* CdZn3Se4 in P-4m2, #115, (110) biaxial strain, ε = +0.75%: r2SCAN (remark: without LO-TO splitting) highest optical phonon frequency at Γ 230 cm-1
* Sr3PdGa10O20 in C2/m, #12: r2SCAN (remark: without LO-TO splitting) highest optical phonon frequency at Γ 823 cm-1
* MgMoTeO6 (magnesium tellurite molybdate) in P312, #149, in the MgMnTeO6 lattice: HSE06 (remark: without LO-TO splitting) highest optical phonon frequency at Γ 793 cm-1
* RuS2 (ruthenium disulphide) in Pnnm, #58: r2SCAN (remark: without LO-TO splitting) highest optical phonon frequency at Γ 471 cm-1